First-principles data

Compound	Space group	Case	Functional	Remark	Surface energy [J/m²]
C10H8CoN8O2	P-1	(1 0 0) surface plane, a half layer of O2H2 termination above a half layer of H, CNH2 (out of C2N2H2), a half layer of C, H, CN (out of C2N2H2), a half layer of H, H, a half layer of O2H2 and N	r2SCAN+rVV10	-	0.3
SnLa2SrO6	P2_1/c	(0 0 1) surface plane, 12.0 Å thick layer	DFT-r2SCAN	-	0.9
SbAs3O6	Pc	(0 0 1) surface plane	DFT-r2SCAN	-	0.1
Sc2SrO4	Pnma	(1 0 1) surface plane	DFT-r2SCAN	-	1.5
La2Rh6B	Fm-3m	(331) surface	DFT-r2SCAN	-	1.7
SnAgYSb	P4/nmm	(1 1 0) surface plane	DFT-r2SCAN	-	0.8
WNbGe4	C2/m	(1 1 0) surface plane, 6.2 Å thick layer	DFT (LDA)	doubtful: it includes the strain energy of another functional's geometry	2.0
Rh4TiZr3	P4/mmm	(1 1 0) surface plane, 8.8 Å thick layer	PET-OMAD-S (machine-learned potential)	-	1.6
CrB-type CoY	-	(0 1 0) surface plane	DFT-r2SCAN	-	0.8
BaAs2O6	C2/c	(0 2 1) surface plane, 3 O termination above O	DFT-r2SCAN	-	0.5
BiAu	Fm-3m	(1 1 0) surface plane, 18.6 Å thick layer	WC	doubtful: it includes the strain energy of another functional's geometry	0.6
Al5IrSc	P4/mmm	(2 0 1) surface plane	DFT-r2SCAN	-	1.7
Nb2AlGdO6	C2/m	(0 1 0) surface plane	DFT-r2SCAN	-	1.7
IrReHf2	Fm-3m	(1 1 0) surface plane	DFT-r2SCAN	-	2.7
NaTi2O4	Pnma	(101) surface	DFT-r2SCAN	-	1.1
Nb4AlN5	P6_3/mmc	(10-12) surface plane	DFT-r2SCAN	-	3.0
Sr4Hf3TiO12	Im-3m	(101) surface	r2SCAN+rVV10	-	1.5
MgZn2SnPN5	P21	(10-2) surface	r2SCAN+rVV10	-	1.7
Sc5GeSe5	C2/m	(0 0 1) surface plane, a half layer of Se termination above ScSe	DFT-r2SCAN	-	0.7
C3H4KN7O	P2_1	(0 0 1) surface plane, H termination above HNO	r2SCAN+rVV10	-	0.4
CdSO4	Cmcm	(112) surface, ending in O over O and O	DFT-r2SCAN	-	0.4
SmKS2	R-3m	(10-14) surface plane	r2SCAN+rVV10	-	0.5
VBe4O5	P3m1	(11-20) surface plane	r2SCAN+U	-	1.2
Al2GaMnTi4	P4/mmm	(2 1 0) surface plane	DFT-r2SCAN	-	2.0